Computed values

In2AsSeI [#31] | r2SCAN+rVV10 | calculated density 5.26 g/cm³ | decomposition energy (negative if stable) 8 meV per atom | atomization energy per atom 3.03 eV per atom
TlTaWO6 [#74] | r²SCAN | calculated density 7.96 g/cm³ | decomposition energy (negative if stable) 19 meV per atom | atomization energy per atom 6.33 eV per atom
CdI2-type hafnium(IV) selenide, nanosheet, 3-layer-thick film | PBE+D3(BJ) | energy of cleavage 0.47 J/m^2
V3ReOs2Be2 [#5] | PBE | heat of formation -0.27 eV per atom
Y2Be3Si9O24 [#175] | r²SCAN | magnetization M 0.00 μB per atom
Li2Mn2O5 [#5] | r2SCAN+U | calculated density 4.10 g/cm³ | decomposition energy (negative if stable) 42 meV per atom
zuktamrurite (iron diphosphide), (010) surface, 14.1 Å thick | PBE (remark: doubtful) | surface energy per unit area 1.70 J/m^2
GaAl2N3 [#139], -2.25% biaxial strain parallel to (100), zero out-of-plane strain | r²SCAN (remark: doubtful) | hole conductivity effective mass (directional harmonic mean) 0.701 mₑ